Calculated properties

r2SCAN run on Ba2PtIn3 in Cm finished: first-neighbor distance r(Pt–In) = 2.78 Å, first-neighbor distance r(Ba–In) = 3.47 Å, first-neighbor distance r(Ba–Pt) = 3.52 Å
r2SCAN run on tetragonal TcVN in P4/nmm finished: magnetization M = 0.0 μ_B/atom
r2SCAN+rVV10 run on triclinic C14H11F2N3S in P-1 finished: conduction-band effective mass along a = 3.0 m0, effective electron mass at 6° to the c direction = 15 m0
r2SCAN run on rhombohedral HoLiS2 in R-3m finished: rms vibrational amplitude of lithium along a single axis at T = 0 K = 0.116 Å, rms vibrational amplitude of holmium along a single axis at T = 0 K = 0.035 Å, rms vibrational amplitude of sulfur along a single axis at T = 0 K = 0.051 Å